DFT results

In experiments on V7S8 (eliopoulosite, P3221), the density is 4.545 g/cm³ (single crystal, natural, about 6% Ni, Fe, Co, Mo for V, X-ray density). According to r2SCAN, V7S8 in P-1 has an energy above the convex hull of 8 meV atom⁻¹, an atomization energy per atom of 5.06 eV atom⁻¹, a density of states at the Fermi level of 0.08 per eV per atom, a bare Sommerfeld coefficient of 2.7 mJ/(mol K²) and a crystal density of 4.18 g/cm³. At the r2SCAN level, monoclinic Sc₃Y₄S₈ in C2/m, #12 shows an energy above the convex hull of 39 meV atom⁻¹, an atomization energy per atom of 5.72 eV atom⁻¹, a density of states at the Fermi level of 0.36 per eV per atom, a bare Sommerfeld coefficient of 12.8 mJ/(mol K²) and a crystal density of 3.97 g/cm³. At the r2SCAN level, orthorhombic Rh₅RuZr₆ in Cmmm, #65 shows an energy above the convex hull of 69 meV atom⁻¹, an atomization energy per atom of 6.41 eV atom⁻¹, a density of states at the Fermi level of 0.83 per eV per atom, a bare Sommerfeld coefficient of 23.5 mJ/(mol K²) and a crystal density of 9.14 g/cm³. At the r2SCAN level, cubic Ga₅CuO₈ in F4̄3m, #216 shows a CV at 50 K of 36 J/(mol K), a CV at 100 K of 99 J/(mol K), a CV at 200 K of 207 J/(mol K), a CV at 298 K of 266 J/(mol K), a CV at 600 K of 325 J/(mol K) and a CV at 1000 K of 340 J/(mol K). At the PBEsol+DMFT level, tetragonal CuPt₄Ni₃ in P4/mmm, #123 (5 GPa) shows a Sommerfeld coefficient γ of 49.608 mJ/(mol K²). According to PBEsol+DMFT, Co2PdSe4 in P1 (Cm order) has a Sommerfeld coefficient γ of 12.572 mJ/(mol K²). At the r2SCAN level, pseudocubic Si₃P₄ in P4̄3m, #215 shows a phonon contribution to the entropy (T = 50 K) of 6.3 J/(mol K), a phonon contribution to the entropy (T = 100 K) of 30.1 J/(mol K), a phonon contribution to the entropy (T = 200 K) of 89.6 J/(mol K), a phonon contribution to the entropy (T = 298 K) of 140.7 J/(mol K), a phonon contribution to the entropy (T = 600 K) of 249.9 J/(mol K) and a phonon contribution to the entropy (T = 1000 K) of 336.0 J/(mol K). At the PBEsol+DMFT level, WMoO4 in Cmmm shows a Sommerfeld coefficient γ of 5.316 mJ/(mol K²). At the r2SCAN level, orthorhombic Au₇Cu₂Pd₃ in Fmmm, #69 shows an energy above the convex hull of 19 meV atom⁻¹, an atomization energy per atom of 3.76 eV atom⁻¹, a density of states at the Fermi level of 0.29 per eV per atom, a bare Sommerfeld coefficient of 8.3 mJ/(mol K²), a crystal density of 15.86 g/cm³ and a formation energy per atom including spin-orbit coupling of -0.100 eV atom⁻¹. At the r2SCAN level, TaVRu in I4mm shows an energy above the convex hull of 56 meV atom⁻¹, an atomization energy per atom of 6.64 eV atom⁻¹, a density of states at the Fermi level of 0.63 per eV per atom, a bare Sommerfeld coefficient of 4.47 mJ/(mol K²), a crystal density of 12.37 g/cm³ and a formation energy per atom including spin-orbit coupling of -0.337 eV atom⁻¹. At the r2SCAN+rVV10 level, cubic Sb₃TeSe₃ in I4̄3m, #217 shows an energy above the convex hull of 90 meV atom⁻¹, an atomization energy per atom of 2.86 eV atom⁻¹, a density of states at the Fermi level of 0.31 per eV per atom, a bare Sommerfeld coefficient of 5.11 mJ/(mol K²), a crystal density of 5.93 g/cm³ and a formation energy per atom including spin-orbit coupling of -0.145 eV atom⁻¹. At the PBEsol+DMFT level, cubic PtPdSi in F4̄3m, #216 shows a Sommerfeld coefficient γ of 3.216 mJ/(mol K²). At the r2SCAN+rVV10 level, glassy B₁₈.₈Si₁₈.₈O₅₆.₂N₆.₂ (remark: a learned potential made the glass; the cells have voids) shows a phonon contribution to the entropy at 300 K of 1.60 k_B per atom and an E_ZPE of 118 meV atom⁻¹. According to harmonic phonons in HSE06 (as a correction to r2SCAN's), orthorhombic Pt₃MgO₆ in Cmmm, #65 (element: Mg) has an upper-to-lower edge frequency ratio of the lowest phonon band gap (HSE06, 1 if no gap) of 1, a HSE06 zero-point energy of 77.6 meV atom⁻¹, a phonon entropy at 298 K calculated with the HSE06 hybrid functional of 166 J/(mol K), a CV (298 K, harmonic, HSE06) of 176 J/(mol K), an average vibrational frequency of Mg (HSE06) of 236 cm-1 and a ⟨F⟩_Mg (HSE06) of 89 N/m. At the PBEsol+DMFT level, a (110)-oriented tetragonal Ti₅S₄ surface in I4/m, #87 (slab thickness = 6.6 Å) shows a Sommerfeld coefficient γ of 12.744 mJ/(mol K²). At the r2SCAN level, MoRh2Zn in P4/mmm shows an energy above the convex hull of 0.0 meV atom⁻¹, an atomization energy per atom of 4.84 eV atom⁻¹, a density of states at the Fermi level of 0.55 per eV per atom, a bare Sommerfeld coefficient of 5.20 mJ/(mol K²) and a crystal density of 10.94 g/cm³.